Computed values

Calculations on ZrTiN2O (C2/m) with MACE-MPA-0 (machine-learned potential) (remark: doubtful: the cell and its end members may not have kept one structure) yield a Ti2N2O–Zr2N2O mixing energy (C2/m endmembers as reference) of -25.90 meV/atom.